Computed values

formula & symmetry & method & remark & result \\
\hline
lithium tantalum tungsten nitride (LiTaW$_{3}$N$_{6}$) & P6$_{3}$22 & DFT (r2SCAN) & - & magnetic moment 0.00 μB/formula unit \\
manganese rhodium phosphide (Mn$_{2}$Rh$_{3}$P) & P-3m1 & TM & another spin order may be lower & total magnetic moment 9.80 μB per formula unit \\
intermetallic U$_{2}$Mo & Fmmm & DFT (r2SCAN) & - & total magnetic moment 0.00 μB/formula unit \\
intermetallic CaSc$_{8}$In$_{23}$ & P4/mmm & DFT (r2SCAN) & - & magnetic moment per formula unit 0.00 μB \\
sodium zinc cobalt fluoride (NaZnCoF$_{6}$) & P4$_{2}$nm & PBE+U & another spin order may be lower & total spin moment 4.00 μB/formula unit \\
SrMnHf2O6 & R3 & r²SCAN+U & - & total magnetic moment 0.00 μB per formula unit \\
Mn5Ni10In4Sb & R-3m & DFT-PBE & another spin order may be lower & magnetic moment per formula unit 21.0 μB \\
intermetallic Ti$_{2}$FeCu$_{9}$ & P4/mmm & DFT-PBEsol & doubtful; another spin order may be lower & net magnetic moment 3.63 μB per formula unit \\